Simulation summary

formula & space group & functional & 450 nm reflectance [%] & 550 nm reflectance [%] & 633 nm reflectance [%] & 650 nm reflectance [%] \\
\hline
YRh2PdB & P4/mmm & r2SCAN meta-GGA & 58 & 60 & 57 & 57 \\
Pd3BiP & Pnma & r2SCAN meta-GGA & 53 & 56 & 61 & 62 \\